{"formula": "V2RhPt", "sg": "Cmmm, #65", "xc": "r2SCAN", "magnetic moment per atom [Bohr magnetons per atom]": 0.00}
{"formula": "V3Br8", "sg": "R-3m, #166", "xc": "r²SCAN+U+rVV10", "magnetic moment per atom [Bohr magnetons per atom]": 0.64}
{"formula": "V2WS6", "sg": "C2/m, #12", "xc": "r²SCAN+rVV10", "magnetic moment per atom [Bohr magnetons per atom]": 0.00}
{"formula": "Ca2MgCo2", "sg": "C2/m, #12", "xc": "PBEsol", "magnetic moment per atom [Bohr magnetons per atom]": 0.28}
{"formula": "dimanganese silicate (Mn2SiO4)", "sg": "Pnma, #62", "xc": "r²SCAN0", "remark": "in its own antiferromagnetic order", "magnetic moment per atom [Bohr magnetons per atom]": 0.00}
{"formula": "V2Cu", "sg": "Immm", "xc": "r2SCAN", "magnetic moment per atom [Bohr magnetons per atom]": 0.00}
{"formula": "CrIrSi2", "sg": "Pm-3m, #221", "xc": "r2SCAN", "magnetic moment per atom [Bohr magnetons per atom]": 0.00}
{"formula": "GdAu2Si2", "sg": "I4/mmm, #139", "xc": "r2SCAN", "magnetic moment per atom [Bohr magnetons per atom]": 0.00}
{"formula": "Ca2MnN2", "sg": "C2/m", "xc": "B1WC", "magnetic moment per atom [Bohr magnetons per atom]": 0.00}
{"formula": "USnS3", "sg": "Pnma, #62", "xc": "r²SCAN+rVV10", "magnetic moment per atom [Bohr magnetons per atom]": 0.40}
{"formula": "Sc3CoSn2", "sg": "Pnma", "xc": "r2SCAN", "magnetic moment per atom [Bohr magnetons per atom]": 0.00}
{"formula": "AlMoF6", "sg": "R-3, #148", "xc": "r²SCAN+U+rVV10", "remark": "the magnetic order is undecided", "magnetic moment per atom [Bohr magnetons per atom]": 0.38}